DFT results

BEEF-vdW run on gallium (Ga) [R-3m, #166], -1.5% biaxial strain in the (0001) plane finished: mean density of states in a window of roughly ±0.4 eV centred on EF = 0.324 states/eV per atom, average of the two in-plane principal stresses (tension taken as positive) = -1.271 GPa
r²SCAN run on molybdenum mononitride (MoN) [P31c, #159], point defect Cu_Mo (site 1 of 2), 1 in 16 finished: mean density of states in a window of roughly ±0.4 eV centred on EF = 0.401 states/eV per atom
TASK run on 2H-TaS2 [P63/mmc], Zr substituting for Ta, 1 in 8 (remark: doubtful: the cells may differ in a second way, such as a distortion that only some of them made, so their differences needn't come from the stated change) finished: mean density of states in a window of roughly ±0.4 eV centred on EF = 0.457 states/eV per atom
MGGAC run on orthorhombic copper germanium selenide, point defect Co_Cu, 25% Co finished: mean density of states in a window of roughly ±0.4 eV centred on EF = 0.169 states/eV per atom, spin polarization near the Fermi level = -33.69 %, total magnetic moment per cell = 2.179 μ_B, largest local magnetic moment (spin contribution) = 2.110 μ_B
DFT-LDA run on Nb3 S5 Se3 Sn1 [P3m1, #156] finished: mean density of states in a window of roughly ±0.4 eV centred on EF = 0.516 states/eV per atom
DFT-LDA run on F3 O1 W1 [Cmcm, #63] finished: mean density of states in a window of roughly ±0.4 eV centred on EF = 0.579 states/eV per atom
v2-sregTM run on disilicon carbide (Si2C) [I-4m2, #119], point defect V_Si (q = 0) (next to 2 C), 54-atom cell finished: mean density of states in a window of roughly ±0.4 eV centred on EF = 0.117 states/eV per atom
GGA-PBEsol run on PuPt2Si2 [P4/nmm] (remark: not the ground state) finished: mean density of states in a window of roughly ±0.4 eV centred on EF = 1.756 states/eV per atom, spin polarization near the Fermi level = 71.68 %, largest local magnetic moment (spin contribution) = 4.937 μ_B
r²SCAN run on Ni1 Rh2 Zn3 [P-3m1, #164], point defect Al_Zn (next to 1 Ni, 7 Rh and 6 Zn), 1 in 18 finished: mean density of states in a window of roughly ±0.4 eV centred on EF = 0.388 states/eV per atom
optB88-vdW run on TiPt2Al [P4/mmm], under -1% of biaxial strain in the (001) plane finished: mean density of states in a window of roughly ±0.4 eV centred on EF = 0.655 states/eV per atom
HISS run on Sc4RuCu2Ga [R-3m], Ge substituting for Ga, 1 in 4 finished: mean density of states in a window of roughly ±0.4 eV centred on EF = 0.454 states/eV per atom
r²SCAN run on ordered Sc3In0.5Ga0.5 [P4/mmm, #123], point defect Nb_Sc (next to 4 In and 8 Sc), 1 in 24 finished: mean density of states in a window of roughly ±0.4 eV centred on EF = 1.284 states/eV per atom
HSE run on AgTiSnS4 [Imma] finished: mean density of states in a window of roughly ±0.4 eV centred on EF = 0.224 states/eV per atom
HSE run on Zr4IrPt7Ag4 [C2], far pair finished: mean density of states in a window of roughly ±0.4 eV centred on EF = 0.312 states/eV per atom
r²SCAN run on Au5 Cu7 [C2/m, #12], point defect O_i (q = 0), 36-atom cell finished: mean density of states in a window of roughly ±0.4 eV centred on EF = 0.272 states/eV per atom
HSE run on Ba3Sr3Ir3Al2Ga [Cm], -0.8% uniaxial strain along [010] finished: mean density of states in a window of roughly ±0.4 eV centred on EF = 0.651 states/eV per atom, energy difference ΔE with respect to the unstrained lattice = 0.320 meV per atom, uniaxial stress (tension positive) = -0.339 GPa
GGA-PBEsol run on Zr4V3CrGe4 [C2/m] finished: mean density of states in a window of roughly ±0.4 eV centred on EF = 0.529 states/eV per atom
GGA-PBEsol run on Ca3PdGa3Ge2 [P31m] finished: mean density of states in a window of roughly ±0.4 eV centred on EF = 0.328 states/eV per atom
DFT-LDA run on Pt2 S3 Se3 Ta1 [P3m1, #156] finished: mean density of states in a window of roughly ±0.4 eV centred on EF = 0.263 states/eV per atom
r²SCAN run on Ir10 Nb1 Zr1 [C2/m, #12] finished: mean density of states in a window of roughly ±0.4 eV centred on EF = 0.718 states/eV per atom, G_VRH = 193.5 GPa, VRH-averaged elastic modulus E = 484.3 GPa, νH = 0.252, longitudinal acoustic velocity (polycrystalline average) = 5.455 km/s, polycrystalline transverse sound velocity = 3.143 km/s
DFT-LDA run on Ti1 V3 [P4/nmm, #129] finished: mean density of states in a window of roughly ±0.4 eV centred on EF = 1.705 states/eV per atom
r2SCAN+D3(BJ) run on ordered MoSe1.5Te0.5 [P-1, #2], P-1 order with 41% unlike pairs finished: mean density of states in a window of roughly ±0.4 eV centred on EF = 0.269 states/eV per atom, energy relative to the Pm ordering = 7.600 meV per atom
HSE run on Mg1 Ni8 Zr3 [Cm, #8], point defect Mg_Ni (q = 0) (site 4 of 4), 36-atom cell finished: mean density of states in a window of roughly ±0.4 eV centred on EF = 0.512 states/eV per atom
HSE run on TiAl3-type Pd3In [I4/mmm], W substituting for In, 1 in 8 finished: mean density of states in a window of roughly ±0.4 eV centred on EF = 0.312 states/eV per atom